Compound  Symmetry  Theory  Result
tetragonal Mg$_2$Ni  I4/mcm, No. 140  PET-OMat-S (machine-learned potential)  cell volume V 204.9 Å³; number of atoms in the cell 12
cubic Ag$_{12}$RhWO$_8$(PO$_4$)$_2$  F23, No. 196  r2SCAN meta-GGA  cell volume V 1839 Å³; number of atoms in the cell 128
tetragonal PbWO$_4$  -  DFT (PBEsol)  cell volume V 355.6 Å³; number of atoms in the cell 24
Ba5Bi2O2  P4/mmm  r2SCAN meta-GGA  cell volume V 310.5 Å³; number of formula units Z 1